We ran r²SCAN+rVV10 on C14H18N12NiO8 (P-1) and found that its E above hull is 232 meV per atom, its E_coh per atom is 4.76 eV/atom and its density is 1.78 g/cm^3.

When CaIr2In7 (I4/mmm) is calculated with r²SCAN, the length of lattice vector a is 4.588 Å, the unit cell dimension c is 21.64 Å, the density is 8.955 g/cm^3, the avg. NN distance rNN is 2.838 Å and the smallest interatomic separation is 2.709 Å.

We ran PBEsol+DMFT on KRbNbBr2I4 (C2) and found that its long-time d-shell moment in the paramagnet (maximum over sites) is 0.975 μB and its max. d-shell μ_inst is 1.722 μB.

We ran r²SCAN on Y2Rh2Sn3 (C2/m) and found that its bare Drude plasma energy is 3.72 eV, its minimum unscreened plasma energy over polarizations is 3.12 eV, its energy of the lowest plasmon mode is 14.52 eV, its solar absorptance αs (opaque) is 46 %, its daylight transmission at 10 nm thickness is 27 % and its energy width ΔE of the hyperbolic window is 0.00 eV.

When the Ga self-interstitial in α-gallium phosphate is calculated with r²SCAN with HSE06 band edges (remark: further charges may be stable), the zero-phonon line energy E_ZPL for capture of an electron by the defect with charge +3 is 3.92 eV, the lattice relaxation energy for electron capture by the +3 charge state is 1.74 eV, the average vibrational quantum for electron capture by a centre of charge +3 is 41 meV, the lower bound on the Huang–Rhys factor S for electron capture in charge state +3 is 42.5, the classical barrier for nonradiative electron capture in the +3 charge state is 0.68 eV and the emission peak energy for radiative electron capture in charge state +3 is 2.18 eV.

When iodine trichloride (P-1) is calculated with r²SCAN+rVV10, the calculated direct gap Eg,dir with spin-orbit coupling included is 1.77 eV.

We ran r²SCAN on a dilute Ca solute in orthorhombic NiGe (Pnma) (remark: it replaces Ge) and found that its E_sol at the solubility limit is 2.14 eV and its volume change of the host lattice is 9.7 Å³ per solute atom.

We ran r²SCAN+rVV10 on P-31c Ti3O (10-10) grown on F-43m ZnS (110) and found that its shortest nearest-neighbour distance across the interface is 2.28 Å and its interface dipole is -1.46 eV.

When the (0001) facet of Pb9(ClO4)2F16 (R-3) is calculated with r²SCAN+rVV10, the surface IP is 8.7 eV.

When F on the O site in tetragonal barium peroxide is calculated with HSE06 (remark: further charges may be stable), the acceptor ionization energy (0/-1) is 0.84 eV and the Ec − ε(0/-1) is 2.98 eV.

When Rh2TeO6 (P-31m) is calculated with r²SCAN+rVV10, the magnetic moment per atom is 0.0 μB per atom.

When lithium hexafluoroplumbate (P-31m) is calculated with TM (remark: doubtful), the directional harmonic mean hole mass ⟨1/mh*⟩⁻¹ is 5.453 m0.